Formula, Space group, Case, Method, Magnetic ions' share of the states at the poorer edge of that gap [%]
triclinic LaNiO2(O2), "P-1, no. 2", -, r²SCAN+DMFT at 600 K, 40
tetragonal CrVWO6, "P-421m, no. 113", "double counting: following, kelvin: 600", PBEsol+DMFT at 600 K, 40